We ran strained cells' stresses (r2SCAN+rVV10) on 1T-SnSe2 and found that its longitudinal modulus, as AMSET was given it is 59 GPa.